Simulation summary

DFT (r2SCAN) predicts that NiRhPt2 [P4/mmm, tetragonal] has a Ni 3d projected DOS at the Fermi level (states/eV per Ni atom) of 1.50, a Rh 4d projected DOS at the Fermi level (states/eV per Rh atom) of 1.32 and a Pt 5d projected DOS at the Fermi level (states/eV per Pt atom) of 0.88.

DFT (r2SCAN) predicts that Ca3Rh2Ga9 [Immm, orthorhombic] has a Ca 3d projected DOS at the Fermi level (states/eV per Ca atom) of 0.34, a Rh 4d projected DOS at the Fermi level (states/eV per Rh atom) of 0.75, a Ga 4s projected DOS at the Fermi level (states/eV per Ga atom) of 0.029 and a Ga 4p projected DOS at the Fermi level (states/eV per Ga atom) of 0.36.

DFT (r2SCAN) gives ZrPtIn [P-62c, hexagonal] a Zr 4d projected DOS at the Fermi level (states/eV per Zr atom) of 0.62, a Pt 5d projected DOS at the Fermi level (states/eV per Pt atom) of 0.15, an In 5s projected DOS at the Fermi level (states/eV per In atom) of 0.013 and an In 5p projected DOS at the Fermi level (states/eV per In atom) of 0.16.

DFT (r2SCAN) predicts that HfFePt2 [I4/mmm, tetragonal] has a Hf 5d projected DOS at the Fermi level (states/eV per Hf atom) of 0.52, a Fe 3d projected DOS at the Fermi level (states/eV per Fe atom) of 0.64 and a Pt 5d projected DOS at the Fermi level (states/eV per Pt atom) of 0.12.

DFT (r2SCAN) predicts that ErTl [Pm-3m, cubic] has an Er 5d projected DOS at the Fermi level (states/eV per Er atom) of 1.04, a Tl 6s projected DOS at the Fermi level (states/eV per Tl atom) of 0.059 and a Tl 6p projected DOS at the Fermi level (states/eV per Tl atom) of 0.28.

DFT (r2SCAN) predicts that Ti3S [P4_2/n, tetragonal] has a Ti 3d projected DOS at the Fermi level (states/eV per Ti atom) of 0.84 and a S 3p projected DOS at the Fermi level (states/eV per S atom) of 0.039.

DFT (r2SCAN) gives PrGa6 [P4/nbm, tetragonal] a Pr 5d projected DOS at the Fermi level (states/eV per Pr atom) of 0.27, a Ga 4s projected DOS at the Fermi level (states/eV per Ga atom) of 0.026 and a Ga 4p projected DOS at the Fermi level (states/eV per Ga atom) of 0.074.

DFT (r2SCAN) gives Sr3GaAlSn2 [Imm2, orthorhombic] a Sr 4d projected DOS at the Fermi level (states/eV per Sr atom) of 0.34, a Ga 4s projected DOS at the Fermi level (states/eV per Ga atom) of 0.044, a Ga 4p projected DOS at the Fermi level (states/eV per Ga atom) of 0.22, an Al 3p projected DOS at the Fermi level (states/eV per Al atom) of 0.21, a Sn 5s projected DOS at the Fermi level (states/eV per Sn atom) of 0.003 and a Sn 5p projected DOS at the Fermi level (states/eV per Sn atom) of 0.15.

DFT (r2SCAN) gives Ti5Rh6Sn [Immm, orthorhombic] a Ti 3d projected DOS at the Fermi level (states/eV per Ti atom) of 0.75, a Rh 4d projected DOS at the Fermi level (states/eV per Rh atom) of 0.26, a Sn 5s projected DOS at the Fermi level (states/eV per Sn atom) of 0.047 and a Sn 5p projected DOS at the Fermi level (states/eV per Sn atom) of 0.18.

DFT (r2SCAN) predicts that Ca2RhAg [P4/mmm] has a Ca 3d projected DOS at the Fermi level (states/eV per Ca atom) of 0.18, a Rh 4d projected DOS at the Fermi level (states/eV per Rh atom) of 0.21 and an Ag 4d projected DOS at the Fermi level (states/eV per Ag atom) of 0.013.

r2SCAN+rVV10 predicts that SnBiAs2 [R3m] has a Sn 5s projected DOS at the Fermi level (states/eV per Sn atom) of 0.22, a Sn 5p projected DOS at the Fermi level (states/eV per Sn atom) of 0.34, a Bi 6s projected DOS at the Fermi level (states/eV per Bi atom) of 0.064, a Bi 6p projected DOS at the Fermi level (states/eV per Bi atom) of 0.40, an As 4s projected DOS at the Fermi level (states/eV per As atom) of 0.044 and an As 4p projected DOS at the Fermi level (states/eV per As atom) of 0.44.

DFT (r2SCAN) predicts that Mg6Ag5Bi [Immm, orthorhombic] has an Ag 4d projected DOS at the Fermi level (states/eV per Ag atom) of 0.024, a Bi 6s projected DOS at the Fermi level (states/eV per Bi atom) of 0.027 and a Bi 6p projected DOS at the Fermi level (states/eV per Bi atom) of 0.33.